Simulation summary

monoclinic Na₂Sc₂TiSe₆ (C2/m, no. 12) / r2SCAN / me* 1.40 m₀
ZnIr2S4 (Fd-3m) / r2SCAN / me* 0.48 m₀
orthorhombic SrBiCuS₂Se (Cmcm, no. 63), lattice parameters set to SrYCuS₂Se values / PBEsol / me* 0.30 m₀
trigonal Y₂CBr₂ (P3̄m1, no. 164) / r²SCAN+rVV10 / me* 0.52 m₀
trigonal W₂Mo₂SSe₇ (P3m1, no. 156), under biaxial strain of +1.5% in the (0001) plane, other dimensions fixed / LDA (remark: doubtful: the gap is so narrow that the bands may be inverted) / me* 0.65 m₀
Na2CuPt2O6 (C2/m) / r2SCAN / me* 15.00 m₀
rhombohedral CaSb₂Te₄ (R3̄m, no. 166) / r²SCAN+rVV10 / me* 0.23 m₀
trigonal AlGeTe₃ (P3̄1m, no. 162) / rMS-RPBEl / me* 0.28 m₀
monoclinic C₇H₈N₄Te (P2₁, no. 4) / LDA (remark: doubtful) / me* 4.77 m₀
Fe6AlIn3Si6 (P1) / r2SCAN (remark: doubtful: the gap is so narrow that the bands may be inverted) / me* 2.34 m₀
hexagonal BaPdO₃ (P6₃22, no. 182) / r²SCAN+D3(BJ) (remark: doubtful) / me* 1.99 m₀
monoclinic Ag₂ScAlO₄ (P2/m, no. 10), (1,1) superlattice / LDA / me* 0.53 m₀
monoclinic Cu₂GaAlSe₂S₂ (C2, no. 5) / r2SCAN / me* 0.19 m₀
trigonal MgCdSSe (P3m1, no. 156), pressurized to 3 GPa / TASK / me* 0.25 m₀
triclinic PtSe₂Br₆ (P1̄, no. 2) / rev-vdW-DF2 (remark: doubtful) / me* 0.47 m₀
triclinic SnCd₂ZnSe₄ (P1, no. 1) / r2SCAN / me* 0.57 m₀